First-principles data

TlBr2 in Pnna, n-type carriers / r²SCAN + spin-orbit coupling / thermoelectric power (TEP) at 300 K with doping of 1e+18 per cubic centimetre: -432 uV/K / thermoelectric power (TEP) at 300 K with doping of 1e+19 per cubic centimetre: -240 uV/K / thermoelectric power (TEP) at 300 K with doping of 1e+20 per cubic centimetre: -94 uV/K / thermoelectric power (TEP) at 300 K with doping of 1e+21 per cubic centimetre: -52 uV/K
Pb2SnO4 in P42/mbc / the Bethe-Salpeter equation (on r²SCAN's bands) / BSE binding energy of the lowest singlet exciton: 0.215 eV / offset above S_1 of the lowest singlet exciton that is not optically dark: 0.000 meV
Al2YLuO6 in Pmn2_1 / HSE06 hybrid DFT / formation energy per atom: -3.45 eV/atom
Ba5Sb2O2 in C2/m / r²SCAN+rVV10 shifted to the HSE06 gap / static refractive index n(0): 2.74 / electronic part of the relative permittivity (ε_el): 7.49 / index of refraction at 589 nm: 3.65 / long-wavelength refractive-index anisotropy: 0.161 / birefringence at a wavelength of 589 nm: 0.573 / threshold energy for direct absorption of 1 per micrometer: 1.65 eV